Computed values

crystal & symmetry & functional & energy offset between the first and second valence bands [eV] \\
\hline
Tl2BrCl & P4/mmm & r²SCAN+rVV10 & 0.13 \\